DFT results

When trigonal Ga3PAs2 [P3m1] is calculated with PBE, the conventional cell volume is 138.4 Å³ and the number of formula units Z is 1.
We ran MACE-MPA-0 (machine-learned potential) on rhombohedral KBa2O6Cl [R-3m] and found that its conventional cell volume (hexagonal axes) is 488.8 Å³, its number of atoms in the cell is 30 and its volume per atom is 16.29 Å³.